Simulation summary

[r2SCAN+rVV10] AsBa2GaP (Pmmn): real part ε_1 of the complex permittivity for 633 nm light = 7.2, ε″(633 nm) = 5.0
[HSE06 + SOC] BCaN3Sr2 (P4/mmm), electrons as charge carriers: 600 K Seebeck coefficient when doped to 1e+18 carriers per cubic centimeter = -450 μV K⁻¹, 600 K Seebeck coefficient when doped to 1e+19 carriers per cubic centimeter = -257 μV K⁻¹, 600 K Seebeck coefficient when doped to 1e+20 carriers per cubic centimeter = -98 μV K⁻¹
[r2SCAN] Cr4MgS8 (R3m): relative change in magnetic moment per unit volumetric strain, (dM/M)/(dV/V) = 0.53, bulk modulus −V(∂P/∂V) = 60.2 GPa
[r2SCAN+rVV10] cubic Ir(100) grown on tetragonal InGaAs2(001) [zincblende (100)] (remark: this method failed a lab check: work of separation): work of interfacial separation = 3.08 J/m2
[HSE06] Mg3Rh2PdIn3 (P-62m): frequency of the lowest Γ-point optical mode (negative values denote imaginary frequencies) = 82.75 cm^-1
[HISS] ordered Sn0.375Ge0.25Si0.375 (P3m1), under 1.5 GPa pressure: theoretical band gap = 0.00 eV
[r2SCAN] Rb5Au4 (P21/c): 4p-projected electron count per Rb site in the occupied bands = 6.0, centroid of the occupied Rb 4p PDOS (E_F = 0) = -12.93 eV, 5d-projected electron count per Au site in the occupied bands = 9.9, centroid of the occupied Au 5d PDOS (E_F = 0) = -4.02 eV
[r2SCAN+rVV10] La6P2RhS3 (C2/m): closest La–Rh contact distance = 2.89 Å, closest La–P contact distance = 2.94 Å, closest La–S contact distance = 2.99 Å
[r2SCAN] GeLaZn (P-6m2): DOS at E_F = 0.56 per eV per atom
[r2SCAN] CaLaPdSn2 (C2/m), 119Sn Mössbauer spectrum: average isomer shift relative to CaSnO3 or SnO2 = 1.87 mm/s
[r2SCAN] ordered Hf0.5Zr0.5O2 (Pc), vacancy–Y complex (V_O–Y_Zr), ordered mixed crystal: (2+/+) thermodynamic transition level above the valence band edge = -0.15 eV, (+/0) thermodynamic transition level above the valence band edge = 3.06 eV, (0/−) thermodynamic transition level above the valence band edge = 3.64 eV, (−/3−) thermodynamic transition level above the valence band edge = 4.46 eV
[r2SCAN] Al2Mn5Nb3 (I4/m): volumetric mass density = 6.66 g/cc, formation energy with respect to competing phases = 50 meV/atom, cohesive energy E_c = 4.42 eV per atom, density of states at the Fermi energy = 0.70 per eV per atom